Simulation summary

Crystal; Space group; Theory; Remark; Result
SnGeO4; Pmmm, no. 47; rigid-ion Morse (force field); -; volume of the conventional unit cell (12 atoms) 128.3 Å³
GaIn3Zn4Mg2O12; Pm, no. 6; LDA; -; "volume of the conventional unit cell 265.3 Å³; number of formula units Z 1"
YSi3; P-6m2, no. 187; r²SCAN; -; "unit cell volume 160.7 Å³; number of atoms in the cell 8; volume per atom 20.09 Å³"
Rh6WMg5; Immm, no. 71; r²SCAN; -; "unit cell volume 354.2 Å³; number of atoms in the cell 24; volume per atom 14.76 Å³"
trigonal Te; P3121; SevenNet-0+D3(BJ) (machine-learned potential); doubtful; "unit cell volume 93.02 Å³; number of atoms in the cell 3; volume per atom 31.01 Å³"
HfSeIBr; Pnma, no. 62; r2SCAN+rVV10; -; volume of the conventional unit cell (16 atoms) 508.0 Å³
Cr3CP; Cmcm, no. 63; r²SCAN; -; conventional cell volume (Z = 4) 225.6 Å³
Ge3SiO; P3, no. 143; r²SCAN; -; cell volume (45 atoms) 886.1 Å³
IrRh5V2; Amm2, no. 38; r²SCAN; -; "unit-cell volume (16 atoms) 215.5 Å³; volume per atom 13.47 Å³"
Na2SrSiTe4; I-42m, no. 121; HSE; -; unit cell volume (16 atoms) 547.1 Å³
Pb3La4; I-43d, no. 220; WC; -; unit cell volume (Z = 4) 940.8 Å³
PdPtCs4C4; P-3m1, no. 164; GGA-PBEsol; -; "cell volume 282.7 Å³; number of atoms in the cell 10"